DFT results

B-type scandium(III) oxide / PET-MAD-S 1.6 (machine-learned potential) / unit-cell volume (Z = 6) 332.6 Å³ / volume per atom 11.09 Å³
ZnPd$_3$Ba$_2$Ge$_4$ in P$\bar{4}$m2 / DFT-r2SCAN / unit-cell volume 211.7 Å³ / number of atoms in the cell 10